Calculated properties

Formula	Space group	System	Method	Remark	Result
Al6InSb3As4	C2/m, monoclinic	-	MACE-MPA-0 (machine-learned potential)	-	mean atomic volume 21.4 Å³ per atom
Sc2STe2	R-3m	-1.6% biaxial strain in the (0001) plane	r²SCAN+rVV10	-	a-axis length 3.864 Å; unit cell dimension c 29.62 Å; calculated density 4.906 g/cm³; mean nearest-neighbor separation 2.768 Å; minimum first-shell distance around S 2.742 Å; longest S–neighbour distance in the first coordination sphere 2.742 Å
CaCoHf2N4	Cmcm	-	DFT (r2SCAN)	-	net spin moment 0.00 μB/atom
La6Ge2PTe3	C2/m, monoclinic	-	r²SCAN+rVV10	-	imaginary part of the dielectric constant due to interband transitions at 3 eV 9.0; imaginary part of the dielectric constant due to interband transitions at 5 eV 8.9
AlRu2Ge	P4/mmm, tetragonal	-	DFT (r2SCAN)	-	principal component of the electric field gradient at the ruthenium site -3.11 ×10²¹ V/m²; (Vxx − Vyy)/Vzz at the Ru site 0.12; magnitude of CQ(Ru) 34.5 MHz; highest Ru NQR frequency 10.3 MHz; principal component of the electric field gradient at the aluminum site -0.97 ×10²¹ V/m²; (Vxx − Vyy)/Vzz at the Al site 0.00
SrTeO4	C2/c	(001) surface, 4.1 Å film	N12	-	surface energy σ 0.44 J m⁻²
GeSb2Te4 (0001) covered by Ir (111)	-	-	r²SCAN+rVV10	this method failed a lab check: work of separation	work of separation W_sep 1.74 J m⁻²
In2La3NaSe8	Cmc2_1, orthorhombic	-	DFT (r2SCAN)	-	formation enthalpy -1.65 eV atom⁻¹